Calculated properties

According to r²SCAN, beta-Ti3Au (Pm-3n) has an α_V/3 at 1000 K of 11.1 ppm/K and an α_V/3 at 1300 K of 11.3 ppm/K.
According to r2SCAN shifted to the HSE06 gap + SOC, Bi1 Cl6 Rb3 (P2₁/c, #14) has a refractive index for 589 nm light polarised parallel to the c-axis of 1.81, an index of refraction for 589 nm light polarized perpendicular to the bc-plane of 1.81 and a real part of the refractive index for E ∥ b at 589 nm of 1.82.
According to r²SCAN, neutral Va_Ga in Ga1 Ni2 (P6₃/mmc, #194) (Ga-rich growth conditions) (remark: Another defect let the crystal relax to a form that is 6 meV per atom lower, so the crystal may be unstable, though in a metal so small a gain may come from the sampling of k-points) has a defect formation energy without geometry optimisation of 3.18 eV and a ΔM_net of 0.0 μ_B.
At the M06-SX level, V3Mo (Fm-3m) shows a density of electronic states g(E) within roughly 0.2 eV on either side of the Fermi level of 0.927 states/eV per atom and an average Fermi velocity of 7.320 10⁵ m/s.
According to r2SCAN+rVV10, Cd1 Cs1 Pu1 Se3 (Cmcm, #63) has a net spin moment of 0.83 μB per atom.
According to r²SCAN, Nb3Zn3C (Fd-3m) has an avg. Bader charge (Nb) of 1.06 e, an avg. Bader charge (Zn) of -0.39 e and an avg. Bader charge (C) of -1.98 e.
According to r2SCAN + SOC, hole carriers in As1 Bi1 Cd2 O6 (Cmc2₁, #36) (remark: The holes are so heavy that they may hop rather than move in bands, which the calculation assumes) has a Seebeck coefficient S at T = 300 K and doping concentration 1e+18 cm⁻³ of 772 uV/K, a Seebeck coefficient S at T = 300 K and doping concentration 1e+19 cm⁻³ of 574 uV/K, a Seebeck coefficient S at T = 300 K and doping concentration 1e+20 cm⁻³ of 377 uV/K and a Seebeck coefficient S at T = 300 K and doping concentration 1e+21 cm⁻³ of 191 uV/K.
At the r2SCAN+U level, F7 Na1 Ni2 Rb2 (I4/mmm, #139) shows an ab-plane effective electron mass of 3.0 m₀.
At the LDA level, Cd2Hg3S2Te3 (R3m) shows an E_f of -0.29 eV per atom.
At the r²SCAN level, Sc7Sb (Fm-3m) shows an electric field gradient V_zz at Sb of 0.00 ×10²¹ V/m².
According to r²SCAN, a (017)-oriented B4 Nb1 W2 surface (Immm, #71) has a workfunction of 4.40 eV.
According to r²SCAN, YCd3 (Cmcm) has an ε_2 at 0.5 eV excluding the intraband (Drude) term of 64, an ε_2 at 0.75 eV excluding the intraband (Drude) term of 44, an ε_2 at 1 eV excluding the intraband (Drude) term of 33, an ε_2 at 1.25 eV excluding the intraband (Drude) term of 31, an ε_2 at 1.5 eV excluding the intraband (Drude) term of 24 and an ε_2 at 2 eV excluding the intraband (Drude) term of 14.
At the r²SCAN level, Co1 Fe1 Zr2 (P4/mmm, #123) shows a shortest Zr–Fe distance of 2.76 angstrom and a shortest Zr–Co distance of 2.78 angstrom.
According to a learned potential, non-crystalline Si₀.₇₁Y₀.₁₃Al₀.₀₉Ti₀.₀₇O₁.₇₅N₀.₀₉ has a mass density of 2.702 g/cm^3, a number density of 69.498 atoms/nm³ and a mean cationic coordination number of 4.350.
At the r2SCAN+rVV10 level, ordered MgSe₀.₇₅S₀.₂₅ (Pmn2₁, #31) shows a mean phonon frequency ⟨ω⟩ for Mg atoms of 252 cm-1, a mean phonon frequency ⟨ω⟩ for Se atoms of 136 cm-1 and a mean phonon frequency ⟨ω⟩ for S atoms of 236 cm-1.
At the r²SCAN level, Al5 Zr3 (Pmmm, #47) shows a plasma frequency of 3.92 eV, a Fermi-surface rms average of v_F of 4.97 ×10⁵ m/s, a ρλ of 17.2 ×10⁻¹⁶ Ω m², a minimum plasma frequency of 3.54 eV, a max. plasma freq. of 4.21 eV and a resistivity–mean free path product along the best axis of 15.9 ×10⁻¹⁶ Ω m².
At the r²SCAN level, Na2 O1 Sb2 Sc2 (I4/mmm, #139) shows a lightness in the CIE L*a*b* color space of 60, an a* (CIELAB colour) of 8, a colour coordinate b* of -8 and a C* (CIELAB color) of 11.
According to r²SCAN, C2 Ca1 (I4/mmm, #139) has an E_above_hull of 94 meV per atom, a cohesive energy E_c of 5.91 eV per atom and a ρ of 2.23 g/cm^3. In experiments on it, the density is 2.22 g/cm³ (tetragonal, 298 K).
At the HSE06 level, holes trapped by the film itself in non-crystalline Al₂₈.₅₇Mg₁₄.₂₉O₅₇.₁₄ (remark: this method missed its lab check; a learned potential made the glass) shows a σ[ε_vert(+1→0) − E_VBM] over sites of 0.38 eV.
According to GLLB-SC, Cl10 H6 Pb4 Si4 (P-1, #2) (remark: doubtful) has a conduction-band effective mass of 1.46 m₀.
At the HSE06 level, As2 Cu1 O7 Sr1 (P2₁/c, #14) shows a theoretical electronic band gap of 4.35 eV.
According to r²SCAN, Ga4 Ir1 Mg1 (Pmma, #51) has a ⟨ε_2^inter⟩ (800–2500 nm) of 23.
According to r²SCAN, MgPt2Zn2Ga2 (R-3m) has a magnitude of the Zn quadrupole coupling constant of 9.35 MHz, a highest-frequency Zn NQR line of 2.81 MHz, an electric field gradient V_zz at Ga of 11.9 ×10²¹ V/m², a Ga-site field-gradient asymmetry parameter of 0.00, a magnitude of the Ga quadrupole coupling constant of 49.2 MHz and a highest-frequency Ga NQR line of 24.6 MHz.
According to optPBE-vdW, Eu1 Rh1 Si1 (P4/nmm, #129) has an E_f of -0.84 eV per atom.